Compound  Symmetry  System  Theory  Result
S$_{6}$Se$_{4}$Sn$_{4}$Ta  P3m1  point defect In$_{\mathrm{Sn}}$ (site 2 of 4), site fraction 1/12  r2SCAN+D3(BJ)  lattice constant a 3.664 Å; lattice constant c 30.12 Å; mean distance from the doped site to its 6 nearest neighbours 2.616 Å; change in volume per atom -0.642 %
Mo5Si3  P63/mcm  -  r2SCAN  colour CIELAB (L*) 77; colour CIELAB (a*) 1; colour CIELAB (b*) 1; colour CIELAB (C*) 1
CeNa$_{2}$S$_{3}$  C2/m  -  r2SCAN  hole mass (at 11° from the normal to the bc plane) 3.6 m_e; hole mass (along b) 3.6 m_e; hole mass (at 11° from c) 6.7 m_e
Ac$_{2}$CClN$_{3}$  Cmmm  -  r2SCAN  hole mass (along c) 0.72 m_e; hole mass (along b) 3.6 m_e; hole mass (along a) 4.8 m_e